| Compound | Space group | Method | Mean layer spacing [Å] |
|---|---|---|---|
| TlAu3O6 | C2/m | HSE06+D3 | 3.574 |